First-principles data

compound & space group & functional & principal EFG component V_zz at the Mn site [×10²¹ V/m²] & Mn-site field-gradient asymmetry parameter & magnitude of C_Q(Mn) [MHz] & highest nuclear quadrupole resonance frequency of manganese [MHz] & principal EFG component V_zz at the In site [×10²¹ V/m²] & In-site field-gradient asymmetry parameter \\
\hline
InMn2Na3Se6 & C2/m & r2SCAN & -0.10 & 0.67 & 0.798 & 0.223 & 0.91 & 0.13 \\